Simulation summary

Formula	Space group	Case	Method	Remark	Result
Rh2O3(II)-type indium oxide	-	vacant In site, growth conditions most conducive to defect formation	r2SCAN with HSE06 band edges	further charges may be stable	ΔE<sub>f</sub>(q = -3) with the Fermi energy at the VBM 11.31 eV
AlAuSe<sub>2</sub>	Ibam, no. 72	vacant Al site, growth conditions most conducive to defect formation	r2SCAN+rVV10 with HSE06 band edges	-	ΔE<sub>f</sub>(q = 0) with the Fermi energy at the VBM 2.41 eV; ΔE<sub>f</sub>(q = -1) with the Fermi energy at the VBM 2.47 eV; ΔE<sub>f</sub>(q = -2) with the Fermi energy at the VBM 2.97 eV; ΔE<sub>f</sub>(q = -3) with the Fermi energy at the VBM 4.15 eV
AlB<sub>3</sub>Ba<sub>3</sub>O<sub>9</sub>	R-3, no. 148	B-site Si, growth conditions most conducive to defect formation	r2SCAN with HSE06 band edges	-	ΔE<sub>f</sub>(q = +1) with the Fermi energy at the VBM -2.55 eV; ΔE<sub>f</sub>(q = 0) with the Fermi energy at the VBM 2.67 eV; ΔE<sub>f</sub>(q = -1) with the Fermi energy at the VBM 7.16 eV
Mg<sub>6</sub>SSe<sub>5</sub>	C2/m, no. 12	Mg self-interstitial, growth conditions most conducive to defect formation	r2SCAN with HSE06 band edges	further charges may be stable	ΔE<sub>f</sub>(q = +2) with the Fermi energy at the VBM -1.56 eV; ΔE<sub>f</sub>(q = +1) with the Fermi energy at the VBM 1.04 eV
Hf<sub>2</sub>MgO<sub>5</sub>	Cmcm, no. 63	O-site Cl, 4c site (0, 0.77, 0.25), most favorable growth conditions for this defect	r2SCAN with HSE06 band edges	further charges may be stable	ΔE<sub>f</sub>(q = +1) with the Fermi energy at the VBM -3.34 eV; ΔE<sub>f</sub>(q = 0) with the Fermi energy at the VBM 1.93 eV; ΔE<sub>f</sub>(q = -1) with the Fermi energy at the VBM 7.76 eV
beta-Ge3N4	P63/m	Sb on Ge's site, in equilibrium with the phases into which the crystal would decompose	r2SCAN with HSE06 band edges	-	ΔE<sub>f</sub>(q = +1) with the Fermi energy at the VBM 0.68 eV; ΔE<sub>f</sub>(q = -1) with the Fermi energy at the VBM 6.63 eV
ordered Mg<sub>0.5</sub>Cd<sub>0.5</sub>Se	P-4m2, no. 115	H at an interstitial site, growth conditions most conducive to defect formation	r2SCAN+rVV10 with HSE06 band edges	-	ΔE<sub>f</sub>(q = +1) with the Fermi energy at the VBM 0.46 eV; ΔE<sub>f</sub>(q = 0) with the Fermi energy at the VBM 2.73 eV; ΔE<sub>f</sub>(q = -1) with the Fermi energy at the VBM 3.88 eV
anatase titanium dioxide	I4<sub>1</sub>/amd, no. 141	N at an interstitial site, growth conditions most conducive to defect formation	r2SCAN with HSE06 band edges	-	ΔE<sub>f</sub>(q = +4) with the Fermi energy at the VBM -2.44 eV; ΔE<sub>f</sub>(q = 0) with the Fermi energy at the VBM 5.32 eV; ΔE<sub>f</sub>(q = -1) with the Fermi energy at the VBM 7.33 eV; ΔE<sub>f</sub>(q = -3) with the Fermi energy at the VBM 15.10 eV
ordered Sr<sub>0.5</sub>Ca<sub>0.5</sub>Se	P4/nmm, no. 129	Se-site F, 2c site (0.25, 0.25, 0.38), most favorable growth conditions for this defect	r2SCAN+rVV10 with HSE06 band edges	further charges may be stable	ΔE<sub>f</sub>(q = +1) with the Fermi energy at the VBM -1.48 eV; ΔE<sub>f</sub>(q = -1) with the Fermi energy at the VBM 4.73 eV
AsFHg<sub>2</sub>O<sub>4</sub>	C2/c, no. 15	O-site Cl, 8f site at (0.14, 0.3, 0.36), in equilibrium with the host's decomposition products	r2SCAN with HSE06 band edges	-	ΔE<sub>f</sub>(q = 0) with the Fermi energy at the VBM 2.10 eV; ΔE<sub>f</sub>(q = -1) with the Fermi energy at the VBM 4.90 eV
Ag2SiO3	P212121	N on O's site, site 4a at 0.2 0.65 0.71, in equilibrium with the phases into which the crystal would decompose	r2SCAN with HSE06 band edges	-	ΔE<sub>f</sub>(q = -1) with the Fermi energy at the VBM 5.75 eV
Cd<sub>2</sub>HgS<sub>3</sub>	Cc, no. 9	Cd self-interstitial, growth conditions most conducive to defect formation	r2SCAN+rVV10 with HSE06 band edges	further charges may be stable	ΔE<sub>f</sub>(q = +2) with the Fermi energy at the VBM -0.49 eV; ΔE<sub>f</sub>(q = +1) with the Fermi energy at the VBM 0.99 eV; ΔE<sub>f</sub>(q = 0) with the Fermi energy at the VBM 2.50 eV
BeCdSi2P4	I-4	Si on Be's site, in the growth that favours it most	r2SCAN with HSE06 band edges	further charges may be stable	ΔE<sub>f</sub>(q = +2) with the Fermi energy at the VBM -1.38 eV; ΔE<sub>f</sub>(q = +1) with the Fermi energy at the VBM -0.17 eV; ΔE<sub>f</sub>(q = 0) with the Fermi energy at the VBM 1.51 eV
titanite (calcium titanium silicate)	C2/c, no. 15	vacant O site, site 4e, (x, y, z) = (0, 0.07, 0.25), μ limit with the lowest defect E<sub>form</sub>	r2SCAN with HSE06 band edges	further charges may be stable	ΔE<sub>f</sub>(q = +2) with the Fermi energy at the VBM -6.71 eV; ΔE<sub>f</sub>(q = +1) with the Fermi energy at the VBM -2.89 eV
ordered AlSb<sub>0.5</sub>As<sub>0.5</sub>	P-4m2, no. 115	As antisite on the Sb site, growth conditions most conducive to defect formation	r2SCAN+rVV10 with HSE06 band edges	Its formation energy is below zero at every Fermi level, so either the crystal takes up this defect in bulk, or a competing phase that would limit it isn't listed	ΔE<sub>f</sub>(q = 0) with the Fermi energy at the VBM -0.12 eV
Cs2Te3	Cmc21	Te vacancy, site 8b at 0.25 0.33 0.85, in the growth that favours it most	r2SCAN+rVV10 with HSE06 band edges	-	ΔE<sub>f</sub>(q = +2) with the Fermi energy at the VBM -0.06 eV; ΔE<sub>f</sub>(q = +1) with the Fermi energy at the VBM 0.21 eV; ΔE<sub>f</sub>(q = 0) with the Fermi energy at the VBM 0.62 eV; ΔE<sub>f</sub>(q = -2) with the Fermi energy at the VBM 3.05 eV